r2SCAN+rVV10 run on ZrSnO4 (Cmmm), (310) facet finished: surface energy σ = 1.68 J m-2
r2SCAN+rVV10 run on Bi3SbTe6 (R-3m), (0001) facet, top layer 4 Te, then Bi3Sb finished: surface energy σ = 0.16 J m-2
r2SCAN run on CuScZrS4 (Imma), (101) facet, top layer half a layer of Zr, then Cu finished: surface energy σ = 0.94 J m-2
r2SCAN run on Mg4Ir6PtAs6 (Im-3m), (211) surface finished: surface energy σ = 1.01 J m-2
r2SCAN+U+rVV10 run on Cu2CdO4 (I4_1/a), (213) facet (remark: may be polar) finished: surface energy σ = 1.71 J m-2
r2SCAN run on RuOs (P-6m2), (0001) facet finished: surface energy σ = 3.01 J m-2
PET-OMat-S (machine-learned potential) run on SrAg2GeSi (I4mm), (100) surface, 8.7 Å film finished: surface energy σ = 0.79 J m-2
PET-OMat-S (machine-learned potential) run on CsUAuTe3 (Cmcm), (110) facet, 8.4 Å film finished: surface energy σ = 0.29 J m-2
LDA run on ScAu3 (Pmmn), (001) surface, 5.0 Å film (remark: doubtful: it includes the strain energy of another functional's geometry) finished: surface energy σ = 1.25 J m-2
r2SCAN run on YFe2Si2 (I4/mmm), (103) surface, ending in Fe over Si finished: surface energy σ = 1.62 J m-2
r2SCAN run on ScMgPd2Ga2 (P-3m1), (10-10) surface, ending in PdGa over ScMg finished: surface energy σ = 1.63 J m-2
HSE06 run on V7Mo2 (C2/m), (001) facet, 8.5 Å film (remark: doubtful: it includes the strain energy of another functional's geometry) finished: surface energy σ = 2.90 J m-2
r2SCAN run on Nb6Ni16Ge3As4 (R-3m), (11-23) surface, no spin finished: surface energy σ = 2.00 J m-2
vdW-DF2 run on HfZrO (P3m1), (11-20) facet, 6.5 Å film (remark: doubtful: it includes the strain energy of another functional's geometry) finished: surface energy σ = 1.73 J m-2
r2SCAN run on Pt2PdSn (P4/mmm), (001) facet, top layer half a layer of PdSn, then 2 Pt finished: surface energy σ = 1.60 J m-2
r2SCAN+rVV10 run on KI (Fm-3m), (100) facet finished: surface energy σ = 0.17 J m-2; vs measured: KI (Fm-3m): surface energy = 0.139 J/m² ((001) face, extrapolated to 0 K, cleavage or contact angle)
r2SCAN run on Fe3GaAl2 (P6_3/mmc), (10-12) facet finished: surface energy σ = 1.61 J m-2
r2SCAN run on Heusler Fe2MnGe, (110) facet finished: surface energy σ = 1.63 J m-2
r2SCAN+rVV10 run on Al2TeS2 (I4_1md), (100) facet finished: surface energy σ = 0.72 J m-2
r2SCAN run on Gd3GaO6 (Cmc2_1), (010) facet, top layer 2 O, then O and 3 Gd finished: surface energy σ = 1.68 J m-2
HSE12 run on Hf2GaN (P6_3/mmc), (10-10) facet, 8.3 Å film (remark: doubtful: it includes the strain energy of another functional's geometry) finished: surface energy σ = 2.46 J m-2
LDA run on CaHf15C8N8 (Pm), (101) facet finished: surface energy σ = 1.88 J m-2
r2SCAN+rVV10 run on AlSb, (100) facet finished: surface energy σ = 0.99 J m-2
r2SCAN run on AcOBr (P4/nmm), (100) facet, 4.3 Å film finished: surface energy σ = 0.50 J m-2
r2SCAN run on CaLaZn3 (Cmcm), (001) facet, top layer CaLaZn3, then CaLaZn3 finished: surface energy σ = 1.00 J m-2
r2SCAN run on ordered In0.5Al0.5N (Pna2_1), (010) facet, top layer N, then InAl finished: surface energy σ = 1.98 J m-2
PET-OMat-S (machine-learned potential) run on Pd8InSn2 (Immm), (001) surface, 18.2 Å film finished: surface energy σ = 1.24 J m-2
r2SCAN+rVV10 run on TlPbI3 (Cmcm), (010) facet, top layer half a layer of Tl, then 2 I finished: surface energy σ = 0.22 J m-2
r2SCAN run on NdPaC2 (R-3m), (10-14) surface finished: surface energy σ = 0.95 J m-2
r2SCAN run on In4Sn (P4/nbm), (001) facet, 13.1 Å film finished: surface energy σ = 0.42 J m-2
r2SCAN+U run on MnTiSb2O8 (Cmmm), (100) facet, top layer 2 O, then MnTiSb2O4 finished: surface energy σ = 1.34 J m-2
r2SCAN run on CaBiAlTiO6 (Pc), (111) facet finished: surface energy σ = 1.21 J m-2